Computed values

La2Ag2O2TeSe [P4mm], self-trapped electron; r2SCAN (remark: no self-trapped carrier was found); trapping energy: 0.00 eV
SrCaMgSbAs [Cmc21], self-trapped hole; r2SCAN+rVV10 (remark: no self-trapped carrier was found); trapping energy: 0.00 eV